Computed values

NbInS2 (P-6m2)
functional: PBEsol+DMFT
Sommerfeld coefficient: 3.532 mJ/(mol K²)

NiCuGaAl (F-43m)
functional: PBEsol+DMFT
Sommerfeld coefficient: 2.240 mJ/(mol K²)

WMo2CrN4 (P-6m2)
functional: PBEsol+DMFT
Sommerfeld coefficient: 13.152 mJ/(mol K²)

TiTe2 (P63mc)
functional: PBEsol+DMFT
Sommerfeld coefficient: 4.818 mJ/(mol K²)

Ti5Pt3 (P-4m2)
functional: PBEsol+DMFT
Sommerfeld coefficient: 16.368 mJ/(mol K²)

B2 VRu (Pm-3m)
functional: PBEsol+DMFT
Sommerfeld coefficient: 10.072 mJ/(mol K²)

VIrCo (P63/mmc), +1.5% biaxial strain in the (0001) plane
functional: PBEsol+DMFT
Sommerfeld coefficient: 6.159 mJ/(mol K²)

LaRhAl4Si2 (P4/mmm), on the lattice of SrRhAl4Si2
functional: PBEsol+DMFT
Sommerfeld coefficient: 5.480 mJ/(mol K²)